At the r²SCAN level, NaLi2NpO4 in Cm, No. 8 shows a net moment per formula unit of 0.00 μB.

According to r²SCAN, BaSe2S in P-421m, No. 113 has a net moment per formula unit of 0.00 μB.

According to r²SCAN, Sr2AlSbO6 in P4/mmm, No. 123 has a net moment per formula unit of 0.00 μB.

At the r²SCAN level, MgNbB4 in Pmmm, No. 47 shows a net moment per formula unit of 0.00 μB.

According to DFT-LDA, VTaO4 in P21/c, No. 14 (remark: other calculations of this phase find no net moment) has a net moment per formula unit of 1.99 μB.

According to GGA-PBE, CoPd3Ge2 in Amm2, No. 38 (remark: another spin order may be lower) has a net moment per formula unit of 1.82 μB.

According to r²SCAN, Ta2S3 in P21/m has a net moment per formula unit of 0.00 μB.

At the GGA-PBEsol level, alpha′-CoFe shows a net moment per formula unit of 4.51 μB.

According to r²SCAN, HfTi3TaN5 in Imm2 has a net moment per formula unit of 0.00 μB.

According to DFT-LDA, Fe3ZnCd2 in P4/mmm, No. 123 (remark: another spin order may be lower) has a net moment per formula unit of 6.95 μB.

At the LDA (VWN) level, EuPdCdCu in F-43m (remark: another spin order may be lower) shows a net moment per formula unit of 6.81 μB.

At the r²SCAN+U level, Ca4LaV3O13 in P-3, No. 147 shows a net moment per formula unit of 0.00 μB.

According to r²SCAN, FeZn in P4/mmm has a net moment per formula unit of 2.45 μB.

At the DFT-LDA level, Sn2V2Te5 in P-3m1, No. 164 (remark: another spin order may be lower) shows a net moment per formula unit of 4.18 μB.

At the HSE03 level, Mg6FeS6O2 in I4/mmm, No. 139 (remark: another spin order may be lower) shows a net moment per formula unit of 2.00 μB.

According to r²SCAN, TbZnSn2 in P4/nmm, No. 129 (remark: 4f moments left out) has a net moment per formula unit of 0.00 μB.

At the r²SCAN level, CaCrTeO6 in P-31c, No. 163 shows a net moment per formula unit of 0.00 μB.

According to r²SCAN, W4TcP5 in P-6m2, No. 187 has a net moment per formula unit of 0.00 μB.

At the DFT-LDA level, CdNi3O4 in Pm-3m, No. 221 (remark: doubtful) shows a net moment per formula unit of 0.00 μB.

At the r²SCAN+rVV10 level, Cr2SbTe6 in P-31m, No. 162 shows a net moment per formula unit of 0.00 μB.

At the r²SCAN+rVV10 level, K2PtO2 in Immm, No. 71 shows a net moment per formula unit of 0.00 μB.

According to GGA-PBE, karrooite (MgTi2O5) in Cmcm has a net moment per formula unit of 0.00 μB.

According to GGA-PBEsol, MnPt5 in Cmmm, No. 65 has a net moment per formula unit of 4.47 μB.

At the r²SCAN level, Co3PtNi2 in I41/amd, No. 141 (remark: another spin order may be lower) shows a net moment per formula unit of 7.65 μB.

According to r²SCAN, KZr2AsS2 in P-3m1 has a net moment per formula unit of 0.00 μB.

At the r²SCAN level, Y5Se in Cm shows a net moment per formula unit of 1.48 μB.

According to r²SCAN, CrRh2Te4 in C2/m, No. 12 (remark: other calculations of this phase find no net moment) has a net moment per formula unit of 3.97 μB.

At the r²SCAN level, Li2IrTeSe5 in P1 (remark: the magnetic order is undecided) shows a net moment per formula unit of 0.68 μB.

At the r²SCAN+rVV10 level, CdCO2I2 in P-1, No. 2 shows a net moment per formula unit of 0.00 μB.

At the r²SCAN level, NaTi4W18Bi4 in P4/mmm, No. 123 shows a net moment per formula unit of 0.00 μB.

At the r²SCAN level, CoCuAl2 in P4/mmm, No. 123 (remark: other calculations of this phase find no net moment) shows a net moment per formula unit of 0.64 μB.

According to r²SCAN+rVV10, Zn9Se8Cl2 in P42/nmc has a net moment per formula unit of 0.00 μB.